Formula & Space group & Method & Remark & Result \\
\hline
Ca5Co2N6 & C2/c & DFT (r2SCAN) & - & elastic constant (C11) 172 GPa; elastic constant (C12) 73.2 GPa; elastic constant (C13) 44.5 GPa; elastic constant (C22) 143 GPa; elastic constant (C23) 69.3 GPa; elastic constant (C33) 190 GPa \\
cubic CuNi$_{5}$S$_{8}$ & F$\bar{4}$3m, #216 & DFT (r2SCAN) & - & elastic constant (C11) 150 GPa; elastic constant (C12) 82.9 GPa; elastic constant (C44) 49.5 GPa \\
triclinic C$_{25}$H$_{32}$N$_{2}$O$_{7}$ & P1, #1 & r2SCAN+rVV10 & - & elastic constant (C24) 0.0 GPa; elastic constant (C25) 1.9 GPa; elastic constant (C26) 0.5 GPa; elastic constant (C34) 5.3 GPa; elastic constant (C35) -0.7 GPa; elastic constant (C36) -1.3 GPa \\
orthorhombic Ca$_{2}$Ge$_{2}$Bi & Cmmm, #65 & r2SCAN+rVV10 & elastically unstable & elastic constant (C44) 6.2 GPa; elastic constant (C55) 32.4 GPa; elastic constant (C66) -5.0 GPa \\